Mn4AlSnGe (P3m1)
functional: r2SCAN meta-GGA
unit cell volume: 335.6 Å³
number of atoms in the cell: 21